DFT results

Task: estimate the DFT (LDA) result for ZrSc2Pt3Pd3In3 (Imm2, no. 44) (remark: doubtful: it includes the strain energy of another functional's geometry).
Answer: energy of mixing ΔE_mix (reference states: ScPtPdIn and ZrPtPdIn, both in space group F-43m) -0.417 meV atom⁻¹